DFT results

At the r²SCAN level, a Co₃Ta(10-11) slab (R-3m, No. 166) (terminated by 2 Co, with 2 Co and Co beneath and, on the other side, terminated by 2 Co, with Co beneath) shows a mean E_surf of 2.71 J/m² and a mean direction-averaged surface stress (tensile positive) of 1.9 N/m.
At the r2SCAN+U level, a Mo₂ZnO₄(100) slab (Fd-3m, No. 227) (Zn-terminated, with Mo₂O₄ beneath and, on the other side, Mo₂O₄-terminated, with Zn beneath) shows a mean E_surf of 1.69 J/m², an energy of occupied surface states above the valence band maximum of 0.71 eV, an unoccupied surface-state position below the conduction band edge of 0.94 eV and a mean direction-averaged surface stress (tensile positive) of 0.1 N/m.